DFT results

At the r2SCAN+U shifted to the HSE06 gap level, Y3MoO7 [C2221, no. 20] shows a refractive index n along [100] at λ = 589 nm of 2.26, a b-axis refractive index at 589 nm of 2.19 and a refractive index along the c axis at 589 nm of 2.06.

At the DFT-PBEsol level, AuZnIn2 [P63/mmc, no. 194] shows a DOS within ~0.2 eV of EF of 0.357 states/eV per atom, a C11 of 107.9 GPa, a C12 of 79.04 GPa, a C13 of 40.82 GPa, a C33 of 64.51 GPa and a C44 of 0.20 GPa.

According to r2SCAN+rVV10, PdTcI6 [C2/m, no. 12] has an atomic volume of 34.2 Å3/atom.

According to DFT (r2SCAN), SmNiGe2 [Cmcm, no. 63] has an interband ε2 at 0.5 eV of 47, an interband ε2 at 0.75 eV of 28, an interband ε2 at 1 eV of 20, an interband ε2 at 1.25 eV of 20, an interband ε2 at 1.5 eV of 19 and an interband ε2 at 2 eV of 16.

According to DFT (r2SCAN), KLuGeS3 [P21/m, no. 11] has a r2SCAN-calculated gap in the absence of spin-orbit effects of 1.40 eV.

At the DFT (r2SCAN) level, strontium orthotitanate (Sr2TiO4) [P21/c, no. 14] shows an elastic constant C11 of 138 GPa, an elastic constant C12 of 44.6 GPa, an elastic constant C13 of 58.7 GPa, an elastic constant C22 of 175 GPa, an elastic constant C23 of 53.8 GPa and an elastic constant C33 of 141 GPa.

At the DFT (r2SCAN) level, ZnGa4Al5 [Pmmm, no. 47] shows an interband ε2 at 0.5 eV of 72, an interband ε2 at 0.75 eV of 34, an interband ε2 at 1 eV of 26, an interband ε2 at 1.25 eV of 37, an interband ε2 at 1.5 eV of 64 and an interband ε2 at 2 eV of 19.

At the hybrid DFT (HSE06) level, MgHgPb2P4 [I-4, no. 82] shows a calculated band gap of 0.25 eV.

According to DFT (r2SCAN), CuGe2O5 [C2/m] has a maximum on-site magnetic moment of 0.58 Bohr magnetons, a magnetisation μ0M of 0.00 T and an energy advantage of parallel spin alignment over the best alternative arrangement of -43 meV per magnetic atom.

At the DFT (r2SCAN) level, Zr2RhAu3 [P4mm, no. 99] shows a maximum ρλ over the transport axes of 37.0 ×10⁻¹⁶ Ω m².

According to DFT (r2SCAN), Li2HgZnF6 [R3, no. 146] has a mercury 5d occupation number per atom of 9.9, a centre of gravity of the occupied Hg 5d states with respect to the top of the valence band of -3.56 eV, a zinc 3d occupation number per atom of 10, a centre of gravity of the occupied Zn 3d states with respect to the top of the valence band of -2.71 eV, a fluorine 2p occupation number per atom of 5.8 and a centre of gravity of the occupied F 2p states with respect to the top of the valence band of -2.21 eV.

At the hybrid DFT (HSE06) level, the Hf-Si pair (Hf_Y–Si_Y) in C-type yttrium oxide (remark: some electrons of Si_Y(-2) may be the host's own) shows a pair binding energy (> 0 is attractive) for Fermi energy at the conduction band edge of 0.47 eV.

At the r2SCAN + SOC level, VFeNi2 [P4/mmm, no. 123] shows a V orbital moment for magnetization along the c axis of -0.022 Bohr magnetons, a vanadium orbital moment m_orb for S ∥ a of -0.010 Bohr magnetons and a nickel orbital moment m_orb for S ∥ a of 0.014 Bohr magnetons.

At the DFT (r2SCAN) level, Ca3Cu2Zn2Sb4 [P-3m1, no. 164] shows a bulk/shear modulus ratio of 1.99, a longitudinal sound velocity of 4.11 km s⁻¹, a transverse acoustic velocity of 2.25 km s⁻¹, a Debye velocity of 2.51 km s⁻¹, a characteristic Debye temperature Θ of 258 K and a minimum lattice thermal conductivity κ_min of 0.57 W m⁻¹ K⁻¹.

According to DFT (r2SCAN), Gd2Sn2O7 [Fd-3m] has a lowest optical phonon frequency ω_opt(Γ) of 62 cm⁻¹.

At the r2SCAN+rVV10 level, Tb3AlS6 [Cmc21] shows a shear modulus of elasticity of 34 GPa and a Young's modulus (Y) of 89 GPa.